Simulation summary

According to SCAN0, FeLuSrBaO6 [F-43m, #216] has a maximum local spin moment of 2.957 μB.
According to LDA, H2VO3 [C2/c, #15] (spins alternating (001) planes) has a maximum local spin moment of 0.866 μB.
At the HSE06 level, V3Mn2O8 [C2/m, #12] shows a maximum local spin moment of 4.549 μB.
At the r2SCAN+rVV10 level, AlCoMn2 [F-43m, #216] (remark: doubtful: the run may have ended in a false, metastable or unconverged electronic or spin state) shows a maximum local spin moment of 3.658 μB.